Task: estimate the r2SCAN meta-GGA result for V₃Sc₂Si₄ (space group #62).
Answer: unit-cell volume (Z = 4) 534.2 Å³

Q: What does r²SCAN+D3(BJ) give for simple cubic Bi (space group Pm-3m)?
A: The unit-cell volume is 33.85 Å³ and the number of atoms in the cell is 1.

Q: What does r²SCAN+U give for PuHg₂F₈ (space group #82)?
A: The unit-cell volume is 332.2 Å³ and the number of atoms in the cell is 22.

Task: estimate the r2SCAN meta-GGA result for Co₅MnHf₂B₂ (space group #127).
Answer: unit-cell volume (Z = 2) 227.0 Å³

Task: estimate the vdW-DF3-opt2 result for ZrTiSb (space group #107).
Answer: unit-cell volume (Z = 2) 120.7 Å³

Task: estimate the SOGGA11 result for PdBaSi₂ (space group #166).
Answer: unit-cell volume (hexagonal axes, 12 atoms) 279.3 Å³ and volume per atom 23.27 Å³

Q: What does GFN1-xTB (tight binding) give for SnGeBi₄Se₈ (space group #12)?
A: The unit-cell volume (28 atoms) is 676.2 Å³.

Task: estimate the HISS result for Al₂Ga₃BP₆ (space group #156).
Answer: unit-cell volume (12 atoms) 224.4 Å³

Q: What does r2SCAN meta-GGA give for NbSc₄N₅ (space group #71)?
A: The unit-cell volume is 222.2 Å³ and the number of formula units Z is 2.

Task: estimate the GGA-PBEsol result for PtS (space group P42/mmc).
Answer: unit-cell volume (Z = 2) 73.36 Å³

Q: What does r2SCAN meta-GGA give for Ni₂BiNaO₆ (space group #149)?
A: The unit-cell volume (10 atoms) is 132.9 Å³.

Task: estimate the r2SCAN meta-GGA result for CaY2Al9 (space group R-3m).
Answer: unit-cell volume (hexagonal axes) 712.4 Å³ and number of atoms in the cell 36

Q: What does PET-OMat-S (machine-learned potential) give for SnSi5 (space group C2/m)?
A: The unit-cell volume is 542.7 Å³ and the number of atoms in the cell is 24.

Task: estimate the r2SCAN meta-GGA result for Ca7Cu16MoS16 (space group C2/m).
Answer: unit-cell volume 1356 Å³ and number of atoms in the cell 80

Task: estimate the rVV10 result for BiNi₂PTe₂ (space group #6).
Answer: unit-cell volume (6 atoms) 136.5 Å³

Q: What does r²SCAN+U give for zircon-type VCeO₄?
A: The unit-cell volume is 355.9 Å³ and the number of formula units Z is 4.

Task: estimate the HSE06 hybrid DFT result for InCsSe (space group #129).
Answer: unit-cell volume 233.0 Å³, number of atoms in the cell 6 and volume per atom 38.83 Å³

Task: estimate the MS-PBEl result for CaAuBi (space group P63mc).
Answer: unit-cell volume 158.0 Å³ and number of formula units Z 2

Task: estimate the r2SCAN meta-GGA result for PdBaP (space group #194).
Answer: unit-cell volume (6 atoms) 146.5 Å³ and volume per atom 24.41 Å³

Q: What does r2SCAN meta-GGA give for AgCsF₄ (space group #12)?
A: The unit-cell volume (Z = 2) is 267.2 Å³.

Task: estimate the r2SCAN meta-GGA result for NpBr₃ (space group #176).
Answer: unit-cell volume 243.2 Å³, number of atoms in the cell 8 and volume per atom 30.40 Å³

Task: estimate the HSE06 hybrid DFT result for Pd₅Ru (space group #189).
Answer: unit-cell volume (Z = 1) 87.45 Å³

Q: What does GGA-PBE give for CrNb₃O₈ (space group #71)?
A: The unit-cell volume (Z = 2) is 275.7 Å³.

Q: What does GGA-PBEsol give for ScCu4P2 (space group P42/mnm)?
A: The unit-cell volume is 183.4 Å³, the number of atoms in the cell is 14 and the volume per atom is 13.10 Å³.